Simulation summary

Crystal & Space group & Theory & Shear elastic modulus [GPa] & E-modulus [GPa] & Poisson ratio & Mass density [g/cc] & Bulk modulus under hydrostatic loading [GPa] & A^U \\
\hline
orthorhombic HfTa$_{3}$Ni$_{2}$ & Fmm2 & r2SCAN meta-GGA & 59.4 & 163 & 0.37 & 14.6 & 206 & 0.99 \\
tetragonal Sr$_{2}$Pt$_{3}$Zn$_{4}$Sn & P$\bar{4}$m2 & r2SCAN meta-GGA & 28.2 & 76.6 & 0.36 & 9.34 & 87.9 & 0.15 \\
orthorhombic LaSiF & Cmcm & r2SCAN meta-GGA & 54.4 & 136 & 0.25 & 5.32 & 91.9 & 0.36 \\
triclinic HgGa$_{2}$Se$_{3}$S & P1 & r²SCAN+rVV10 & 22.0 & 56.2 & 0.28 & 5.84 & 42.2 & 1.1 \\